{"compound": "HfFe5", "space_group": "F-43m, cubic", "method": "r2SCAN meta-GGA", "site moments (Hf) [μB]": -0.54}